Computed values

r2SCAN+rVV10 run on bilayer with MoSTe on top of Mo0.75W0.25S2 finished: interlayer binding energy = 17.9 meV/Å², separation between the two sheets = 3.73 Å, potential step due to the interface dipole = -0.113 eV
r2SCAN+rVV10 run on bilayer with gallium(II) sulfide on top of PbFI finished: interlayer binding energy = 10.85 meV/Å², separation between the two sheets = 3.641 Å, potential step due to the interface dipole = 0.025 eV
r2SCAN+rVV10 run on ZrNCl on MoTe2 finished: interlayer binding energy = 14.0 meV/Å², separation between the two sheets = 3.63 Å, potential step due to the interface dipole = -0.0972 eV
r2SCAN+rVV10 run on Mo0.25W0.75S2 on ZrS2 finished: interlayer binding energy = 15.84 meV/Å², separation between the two sheets = 3.299 Å, potential step due to the interface dipole = -0.072 eV
r2SCAN+rVV10 run on bilayer with tungsten disulfide on top of platinum ditelluride finished: interlayer binding energy = 15.87 meV/Å², separation between the two sheets = 3.587 Å, potential step due to the interface dipole = 0.031 eV
r2SCAN+rVV10 run on bilayer with zirconium nitride chloride on top of bismuth triiodide finished: interlayer binding energy = 9.98 meV/Å², separation between the two sheets = 3.58 Å, potential step due to the interface dipole = -0.0296 eV